Ir2RhW (Ama2, #40) | r2SCAN meta-GGA | energy above the convex hull: 0.0 meV per atom | energy of cohesion: 7.26 eV atom⁻¹ | density of states at the Fermi level: 0.58 per eV per atom | Sommerfeld constant without mass enhancement: 5.52 mJ/(mol K²) | calculated density: 19.47 g/cm³ | SOC-corrected formation energy: -0.344 eV atom⁻¹
Hf12ZrN7 (R-3) | r2SCAN meta-GGA | energy above the convex hull: 94 meV per atom | energy of cohesion: 7.11 eV atom⁻¹ | density of states at the Fermi level: 0.58 per eV per atom | Sommerfeld constant without mass enhancement: 27.4 mJ/(mol K²) | calculated density: 12.79 g/cm³ | SOC-corrected formation energy: -1.331 eV atom⁻¹
CrFePt14 (P4/mmm) | r2SCAN meta-GGA | energy above the convex hull: 16 meV per atom | energy of cohesion: 5.65 eV atom⁻¹ | density of states at the Fermi level: 1.20 per eV per atom | Sommerfeld constant without mass enhancement: 45.1 mJ/(mol K²) | calculated density: 19.63 g/cm³ | SOC-corrected formation energy: -0.157 eV atom⁻¹
Cu2Ni2Zn (C2/m, #12) | r2SCAN meta-GGA | energy above the convex hull: 44 meV per atom | energy of cohesion: 3.77 eV atom⁻¹ | density of states at the Fermi level: 0.58 per eV per atom | Sommerfeld constant without mass enhancement: 6.90 mJ/(mol K²) | calculated density: 9.14 g/cm³